Computed values

SnS(100)/ZnTe(110) interface
functional: r2SCAN+rVV10 with HSE06 band edges
valence offset (film less substrate): 0.55 eV